{"compound": "CaPtSn₂", "space_group": "P2₁/m, no. 11", "method": "r2SCAN", "Fermi-level DOS including spin-orbit effects [per eV per atom]": 0.38}
{"compound": "Y₃Ag₂Au", "space_group": "P-3m1, no. 164", "method": "r2SCAN", "Fermi-level DOS including spin-orbit effects [per eV per atom]": 0.59}
{"compound": "Y₂Rh₃Ir", "space_group": "R-3m, no. 166", "method": "r2SCAN", "Fermi-level DOS including spin-orbit effects [per eV per atom]": 0.50, "atomisation energy per atom including spin-orbit effects [eV/atom]": 5.86}
{"compound": "HfNbAg", "space_group": "P4/nmm, no. 129", "method": "r2SCAN", "Fermi-level DOS including spin-orbit effects [per eV per atom]": 0.79}
{"compound": "SrHf4Te8", "space_group": "C2/m", "method": "r2SCAN+rVV10", "Fermi-level DOS including spin-orbit effects [per eV per atom]": 0.38}
{"compound": "BaPtRuO₆", "space_group": "P312, no. 149", "method": "r2SCAN", "Fermi-level DOS including spin-orbit effects [per eV per atom]": 0.40}
{"compound": "Hf₄NSe₅", "space_group": "C2/m, no. 12", "method": "r2SCAN", "Fermi-level DOS including spin-orbit effects [per eV per atom]": 0.27}
{"compound": "Sr₄Au₂Zn", "space_group": "R-3m, no. 166", "method": "r2SCAN", "Fermi-level DOS including spin-orbit effects [per eV per atom]": 0.83}
{"compound": "Y₃Mg₂RuIr₂Zn", "space_group": "Amm2, no. 38", "method": "r2SCAN", "Fermi-level DOS including spin-orbit effects [per eV per atom]": 0.33, "atomisation energy per atom including spin-orbit effects [eV/atom]": 4.55}
{"compound": "ScPtAuIn", "space_group": "F-43m, no. 216", "method": "r2SCAN", "Fermi-level DOS including spin-orbit effects [per eV per atom]": 0.43}
{"compound": "Cs2BiCu3F12", "space_group": "R-3m", "method": "r2SCAN", "Fermi-level DOS including spin-orbit effects [per eV per atom]": 0.10}
{"compound": "Y2Ir2In", "space_group": "Immm", "method": "r2SCAN", "Fermi-level DOS including spin-orbit effects [per eV per atom]": 0.69}
{"compound": "GeSb₄Te₆S", "space_group": "P-3m1, no. 164", "method": "r2SCAN+rVV10", "Fermi-level DOS including spin-orbit effects [per eV per atom]": 0.002}
{"compound": "Y₄CTe₂S", "space_group": "P2/m, no. 10", "method": "r2SCAN", "Fermi-level DOS including spin-orbit effects [per eV per atom]": 0.33}
{"compound": "LaAu2In2", "space_group": "P4/nmm", "method": "r2SCAN", "Fermi-level DOS including spin-orbit effects [per eV per atom]": 0.54}
{"compound": "La₂AlSn₈", "space_group": "P4/mmm, no. 123", "method": "r2SCAN", "Fermi-level DOS including spin-orbit effects [per eV per atom]": 0.53}
{"compound": "Ta₂NbS₆", "space_group": "C2/m, no. 12", "method": "r2SCAN+rVV10", "Fermi-level DOS including spin-orbit effects [per eV per atom]": 0.39, "atomisation energy per atom including spin-orbit effects [eV/atom]": 5.72}
{"compound": "Zr₂Ir", "space_group": "I4/mcm, no. 140", "method": "r2SCAN", "Fermi-level DOS including spin-orbit effects [per eV per atom]": 1.00, "atomisation energy per atom including spin-orbit effects [eV/atom]": 6.59}
{"compound": "Ta2CAs", "space_group": "P63/mmc", "method": "r2SCAN", "Fermi-level DOS including spin-orbit effects [per eV per atom]": 0.28}
{"compound": "Ag2MgSbSe4", "space_group": "I-4", "method": "r2SCAN+rVV10", "Fermi-level DOS including spin-orbit effects [per eV per atom]": 0.47}
{"compound": "Pt₂Ag₄Au₃", "space_group": "C2/m, no. 12", "method": "r2SCAN", "Fermi-level DOS including spin-orbit effects [per eV per atom]": 0.34}
{"compound": "Ba₃Ca₂Au₄", "space_group": "C2/m, no. 12", "method": "r2SCAN", "Fermi-level DOS including spin-orbit effects [per eV per atom]": 0.79}
{"compound": "IrSn", "space_group": "P6/mmm", "method": "r2SCAN", "Fermi-level DOS including spin-orbit effects [per eV per atom]": 0.31}
{"compound": "Nd₁₀Au₃As₈O₁₀", "space_group": "I4/m, no. 87", "method": "r2SCAN", "Fermi-level DOS including spin-orbit effects [per eV per atom]": 0.05}
{"compound": "Pd₅TlSe", "space_group": "P4/mmm, no. 123", "method": "r2SCAN", "Fermi-level DOS including spin-orbit effects [per eV per atom]": 0.46}
{"compound": "Ta₄V₂Ga₃C₃", "space_group": "C2/c, no. 15", "method": "r2SCAN", "Fermi-level DOS including spin-orbit effects [per eV per atom]": 0.50}
{"compound": "Hg₂RuF₆", "space_group": "C2/m, no. 12", "method": "r2SCAN+rVV10", "Fermi-level DOS including spin-orbit effects [per eV per atom]": 0.20}
{"compound": "Hf₄CTe₅", "space_group": "C2/m, no. 12", "method": "r2SCAN", "Fermi-level DOS including spin-orbit effects [per eV per atom]": 0.49}
{"compound": "In₁₂Ga₃Sn", "space_group": "Pmmm, no. 47", "method": "r2SCAN", "Fermi-level DOS including spin-orbit effects [per eV per atom]": 0.44}
{"compound": "Rh₄Ir₂Pt₃", "space_group": "C2/m, no. 12", "method": "r2SCAN", "Fermi-level DOS including spin-orbit effects [per eV per atom]": 1.29, "atomisation energy per atom including spin-orbit effects [eV/atom]": 5.48}
{"compound": "Ca₆Sn₂NS", "space_group": "Fm-3m, no. 225", "method": "r2SCAN+rVV10", "Fermi-level DOS including spin-orbit effects [per eV per atom]": 0.53}
{"compound": "Tl₃FeO₆", "space_group": "Cmc2₁, no. 36", "method": "r2SCAN", "Fermi-level DOS including spin-orbit effects [per eV per atom]": 0.04}